According to r2SCAN+rVV10, K₂CuSnCl₅ (potassium copper tin chloride) in Cmc2₁ has a distance to the convex hull of 48 meV per atom, a cohesive energy (E_coh) of 3.35 eV/atom, a ρ_calc of 3.17 g/cm3 and a heat of formation with spin-orbit effects included of -1.564 eV/atom. At the r2SCAN level, AgAu₂F₈ (silver gold fluoride) in C2 shows a distance to the convex hull of 36 meV per atom, a cohesive energy (E_coh) of 2.73 eV/atom, a ρ_calc of 6.61 g/cm3 and a heat of formation with spin-orbit effects included of -1.232 eV/atom. According to r2SCAN+U, Na₂BaNpF₈ (sodium barium neptunium fluoride) in I4̄m2 has a distance to the convex hull of 24 meV per atom and a ρ_calc of 5.11 g/cm3. According to r2SCAN, Ba₇CaIr₂O₁₂ (barium calcium iridium oxide) in R32 has a distance to the convex hull of 8 meV per atom, a cohesive energy (E_coh) of 5.38 eV/atom, a ρ_calc of 7.07 g/cm3 and a heat of formation with spin-orbit effects included of -2.454 eV/atom. At the r2SCAN+rVV10 level, CsScPuBr₆ (cesium scandium plutonium bromide) in C2 shows a distance to the convex hull of 55 meV per atom, a cohesive energy (E_coh) of 3.88 eV/atom, a ρ_calc of 4.13 g/cm3 and a heat of formation with spin-orbit effects included of -1.898 eV/atom. At the r2SCAN+U level, TlPu(AsO4)2 in C2/m shows a distance to the convex hull of 99 meV per atom and a ρ_calc of 5.73 g/cm3. According to r2SCAN+rVV10, CsNaCdS₂ (cesium sodium cadmium sulfide) in I4̄m2 has a distance to the convex hull of 2 meV per atom, a cohesive energy (E_coh) of 3.05 eV/atom and a ρ_calc of 4.05 g/cm3. At the r2SCAN+rVV10 level, Rb₂FeSe₂ (rubidium iron selenide) in Ibam shows a distance to the convex hull of 17 meV per atom, a cohesive energy (E_coh) of 3.43 eV/atom and a ρ_calc of 4.11 g/cm3. According to r2SCAN+rVV10, intermetallic BaSrAuBi in F4̄3m has a distance to the convex hull of 44 meV per atom, a cohesive energy (E_coh) of 3.62 eV/atom, a ρ_calc of 7.87 g/cm3 and a heat of formation with spin-orbit effects included of -0.964 eV/atom. According to r2SCAN+rVV10, C18H20CuN6O10 in P-1 has a distance to the convex hull of 226 meV per atom, a cohesive energy (E_coh) of 4.89 eV/atom and a ρ_calc of 1.74 g/cm3. At the r2SCAN level, Sc₂(HPO₃)₃ in P6₃/m shows a distance to the convex hull of 8 meV per atom, a cohesive energy (E_coh) of 5.41 eV/atom and a ρ_calc of 2.34 g/cm3. At the r2SCAN+rVV10 level, Hg₂Ga₂IBr in Pmc2₁ shows a distance to the convex hull of 123 meV per atom, a cohesive energy (E_coh) of 1.96 eV/atom, a ρ_calc of 6.84 g/cm3 and a heat of formation with spin-orbit effects included of -0.193 eV/atom. At the r2SCAN+rVV10 level, RbGaSn₂F₈ (rubidium gallium tin fluoride) in P1̄ shows a distance to the convex hull of 19 meV per atom, a cohesive energy (E_coh) of 4.23 eV/atom, a ρ_calc of 4.74 g/cm3 and a heat of formation with spin-orbit effects included of -2.733 eV/atom. According to r2SCAN, intermetallic ZrTiNi₂Sn₂ in Pm has a distance to the convex hull of 14 meV per atom, a cohesive energy (E_coh) of 5.02 eV/atom, a ρ_calc of 7.54 g/cm3 and a heat of formation with spin-orbit effects included of -0.653 eV/atom. According to r2SCAN+rVV10, PuI₂Cl in Immm has a distance to the convex hull of 56 meV per atom, a cohesive energy (E_coh) of 3.71 eV/atom, a ρ_calc of 5.52 g/cm3 and a heat of formation with spin-orbit effects included of -1.692 eV/atom. According to r2SCAN, La4Ti3O12 in P-1 has a distance to the convex hull of 84 meV per atom, a cohesive energy (E_coh) of 6.93 eV/atom and a ρ_calc of 5.99 g/cm3.